First-principles data

Compound; Symmetry; Case; Method; Remark; Result
BaCdGa3; I-4m2; -; DFT (r2SCAN); -; "density 6.428 g/cm³; mean distance to the nearest neighbour 2.838 Å; lattice constant a 4.599 Å; lattice constant c 11.21 Å; mean distance from the Cd site to its 4 nearest neighbours 2.747 Å"
Ag3In3Ti2Zn3Zr; Cmm2, #35; -; DFT-PBEsol; -; "longitudinal speed of sound in a polycrystal 4.430 km/s; transverse speed of sound in a polycrystal 2.266 km/s; elastic Debye temperature 291.8 K"
Er2S6SbTl3; C2/m, #12; -; r²SCAN+rVV10 shifted to the HSE06 gap; -; "refractive index at long wavelengths 3.00; electronic permittivity 8.98; refractive index at 589 nm 3.58; birefringence at long wavelengths 0.039; birefringence at 589 nm 0.102; onset of direct absorption at 1 per μm 1.80 eV"
CsCuO (cesium copper oxide); Cmcm, #63; temperature: 600, bands: hse06, carriers: holes, doping: 19; phonons at Γ and the response to a field (r²SCAN+U); -; "static permittivity, as AMSET was given it 8.9; polar phonon's effective energy 16 meV"
Ba5Bi2OSe; P4/mmm; -; HSE06 + SOC; -; "undoped Seebeck coefficient with scattering by density of states (300 K) 224 μV/K; undoped Seebeck coefficient with scattering by density of states (600 K) 141 μV/K; undoped Seebeck coefficient with scattering by density of states (900 K) 130 μV/K"
Zn24.3In16.3Sn3.5O55.8 glass; -; -; r²SCAN+rVV10; a learned potential made the glass; "Cahill-Pohl minimum thermal conductivity at 300 K 0.92 W/(m K); Cahill-Pohl minimum thermal conductivity at high temperature 1.0 W/(m K); longitudinal speed of sound 5.14 km/s; transverse speed of sound 2.50 km/s"
monoclinic O6SbScSr2; -; -; G0W0 with spin-orbit coupling; -; calculated band gap 6.57 eV
AlAs0.5625P0.4375/AlAs on GaAs(001); -; -; HSE06 + SOC; -; "electron barrier from the first layer into the second 0.210 eV; hole barrier from the first layer into the second -0.152 eV; calculated first layer's gap 1.91 eV; calculated second layer's gap 1.97 eV"
Rb2LiTaTe4 (rubidium lithium tantalum telluride); Fddd, #70; -; r²SCAN+rVV10; -; volume 38.1 Å³ per atom
Ca2ZnP2 (calcium zinc phosphide); Cmc21, #36; -; phonons at Γ and the response to a field (r²SCAN+rVV10); -; "static permittivity, as AMSET was given it 15.5; polar phonon's effective energy 39 meV"
Ir(110)/Rh(110) interface, fit 2; -; -; r²SCAN+rVV10; -; "work of separation 6.77 J/m²; shortest distance across 2.69 Å; contact potential 0.564 eV"
Ba2CoO6Sb; C2/m, #12; -; r²SCAN+U; -; volume 13.8 Å³ per atom
FeSbO4 (iron(III) antimonate); Cmmm, #65; -; r²SCAN+U; -; electron effective mass 0.56 electron masses
SSeTeZr; P21/m, #11; -; r²SCAN+rVV10; -; "plasma frequency 0.81 eV; rms Fermi velocity 3.24 ×10⁵ m/s; resistivity times mean free path 295 ×10⁻¹⁶ Ω m²; lowest plasma frequency 0.34 eV; highest plasma frequency 1.17 eV; resistivity times mean free path along best axis 203 ×10⁻¹⁶ Ω m²"
monoclinic zirconium oxide; P21/c, #14; Mg_Zr–F_i complex; PBE0; "Mg_Zr–F_i can rearrange into a lower defect; F_i can rearrange into a lower defect"; binding energy (positive if they attract) (Mg_Zr(-2) + F_i(-1) → Mg_Zr–F_i(-3)) -0.04 eV
double perovskite Ba2O6RuYb; -; -; hybrid DFT (HSE06); -; calculated band gap 2.19 eV
Al3Ni2PdRh3Zn3; Imm2, #44; -; DFT (r2SCAN); doubtful: the cell and its end members may not have kept one structure; energy of mixing from AlRhPdZn and AlRhNiZn in the F-43m structure 2.304 meV/atom
KBiW2O8 (potassium bismuth double tungstate); C2/c, #15; T = 300 K; DFT (r2SCAN); -; "cubic forces at classical thermal displacements percent of harmonic 15; four phonon percent of heat carrying phonons scattering 13; tunnelling percent of conductivity 27"
LiNaPb2Cl6; R3; R3 order with 38% unlike pairs; DFT-PBEsol; -; formation energy -1.43 eV per atom
C8H4N2; P21/c, #14; under an applied pressure of 4.5 GPa; non-SCC DFTB+LJ (tight binding); -; hole mass (harmonic mean over directions) 2.907 m_e
AgGaSTe; Cc, #9; T = 300 K; r²SCAN+rVV10; -; "median free path (heat carriers) 14 nm; median speed (heat carriers) 1.5 km/s; median lifetime (heat carriers) 9.8 ps"
intermetallic Ca3MnNi8; R3m, #160; -; DFT (r2SCAN); -; site moments (Mn) 4.20 μB
ZnInAlS4 (zinc indium aluminum sulfide); I-4, #82; -; DFT (r2SCAN); -; "energy above hull 3 meV/atom; cohesive energy 3.77 eV/atom; density 3.50 g/cm³"
Cs2Li2PuS4 (cesium lithium plutonium sulfide); C2/m, #12; -; r²SCAN+rVV10; -; "effective density of valence states at 300 K 2.1e+20 per cm³; distance to the next valence band of its spin 0.00 eV; distance to the valence top of the other spin 0.34 eV"